Computed values

YbMoO4Cl [C2/m] / DFT-r2SCAN / cell volume (28 atoms): 472.1 Å³
PdSn$_{3}$P$_{4}$ [#38] / SevenNet-l3i5 (machine-learned potential) / cell volume (Z = 2): 393.5 Å³ / volume per atom: 24.59 Å³
Th3P4-type Hf$_{3}$N$_{4}$ / DFT (LDA) / cell volume (28 atoms): 285.6 Å³ / volume per atom: 10.20 Å³
TiV$_{4}$Si$_{3}$ [#140] / DFT-r2SCAN / cell volume (32 atoms): 422.7 Å³
ScHfSi [#26] / DFT-r2SCAN / cell volume (Z = 8): 466.8 Å³ / volume per atom: 19.45 Å³
CuBiTe [Pmn21] / DFT (LDA) / cell volume: 146.1 Å³ / number of formula units Z: 2 / volume per atom: 24.36 Å³
Ag6Cu3AlIn2 [C2/m] / DFT-PBEsol / cell volume: 382.0 Å³ / number of atoms in the cell: 24
Ta$_{2}$O$_{5}$ [#12] / rev-vdW-DF2 / cell volume (14 atoms): 192.4 Å³ / volume per atom: 13.74 Å³
Ba$_{2}$PbTe$_{3}$ [#164] / DFT-r2SCAN / cell volume (6 atoms): 245.5 Å³ / volume per atom: 40.92 Å³
Bi$_{4}$ZnO$_{9}$ [#13] / DFT-HSE06 / cell volume: 402.4 Å³ / number of atoms in the cell: 28
Pb4Te3S [Pm-3m] / PET-OMat-S (machine-learned potential) / cell volume: 268.6 Å³ / number of atoms in the cell: 8 / volume per atom: 33.57 Å³
3C-SiC / DFT (LDA) / cell volume: 81.74 Å³ / number of atoms in the cell: 8